Computed values

r2SCAN meta-GGA predicts that tetragonal IrCu2Zn (I4/mmm) has a density of states within about 0.2 eV of the Fermi level of 0.555 states/eV per atom, a mean Fermi velocity of 4.335 10⁵ m/s, a Drude plasma energy (mean over directions) of 5.024 eV, a Drude plasma energy (in the basal plane) of 5.068 eV, a Drude plasma energy (along c) of 4.934 eV and a resistivity times mean free path, ρλ (mean over directions) of 10.40 10⁻¹⁶ Ω m².
r2SCAN+rVV10 predicts that cubic AgBi5Se8 (F-43m) has a field gradient Vzz (Ag) of 0.00 ×10²¹ V/m².